Simulation summary

Compound & Space group & Functional & Remark & Result \\
\hline
Pt$_{5}$NiSi$_{3}$ & Amm2, #38 & r²SCAN & - & conventional cell volume 252.3 Å³; number of formula units Z 2 \\
CdZn$_{4}$O$_{5}$ & I4/mmm, #139 & r²SCAN & - & unit cell volume (20 atoms) 212.0 Å³; volume per atom 10.60 Å³ \\
Hf$_{2}$VCr$_{2}$N$_{5}$ & R3m, #160 & GGA-PBEsol & doubtful & unit cell volume (hexagonal axes, 30 atoms) 289.1 Å³ \\
Mg$_{2}$WTe$_{2}$Cl$_{4}$ & P3m1, #156 & r2SCAN+rVV10 & - & unit cell volume 212.1 Å³; number of formula units Z 1 \\
TaNbPt$_{3}$ & Cmcm, #63 & r²SCAN & - & unit cell volume 320.3 Å³; number of atoms in the cell 20 \\
WRh & Amm2 & GGA-PBEsol & - & unit cell volume (Z = 6) 174.8 Å³; volume per atom 14.57 Å³ \\
Ga$_{4}$N$_{3}$As & P3m1, #156 & GFN1-xTB (tight binding) & - & unit cell volume 125.2 Å³; number of formula units Z 1 \\
cubic GeTe & Fm$\bar{3}$m, #225 & rev-vdW-DF2 & - & volume of the unit cell 215.9 Å³; number of atoms in the cell 8 \\
ScSbTi4O11 & Cm & r²SCAN & - & unit cell volume (Z = 2) 407.7 Å³ \\
C$_{14}$H$_{4}$Te$_{12}$ & P$\bar{1}$, #2 & rVV10 & - & cell volume V 627.2 Å³; number of formula units Z 1 \\
monoclinic Ga$_{2}$Se$_{3}$ & - & optB86b-vdW & - & unit-cell volume (20 atoms) 500.2 Å³ \\
NaCoF$_{6}$ & R$\bar{3}$m, #166 & r2SCAN+U & - & cell volume V (hexagonal axes, 24 atoms) 286.1 Å³ \\
CrMoN2 & P63/mmc & GGA-PBE & - & conventional cell volume 73.00 Å³; number of formula units Z 2; volume per atom 9.125 Å³ \\
ZrS$_{3}$ & P2$_{1}$/m, #11 & r2SCAN+rVV10 & - & cell volume 167.4 Å³; number of formula units Z 2 \\
Ag$_{5}$GaBr$_{8}$ & I$\bar{4}$m2, #119 & r2SCAN+rVV10 & - & conventional cell volume (28 atoms) 877.8 Å³ \\
Fe$_{5}$Co$_{4}$ & I4/mmm, #139 & r²SCAN & - & cell volume 206.3 Å³; number of atoms in the cell 18 \\